MACE-MPA-0 (machine-learned potential) gives Y2ZnGa in P4/mmm, No. 123 a conventional cell volume (Z = 1) of 91.78 Å³.
r²SCAN+D4 predicts that zinc-blende CdS in F-43m has a conventional cell volume of 200.8 Å³ and a number of atoms in the cell of 8.
r2SCAN predicts that GaAs in C2/m, No. 12 has a conventional cell volume (8 atoms) of 184.7 Å³.
r²SCAN+rVV10 gives cubic RbSnI3 a conventional cell volume (Z = 1) of 231.4 Å³.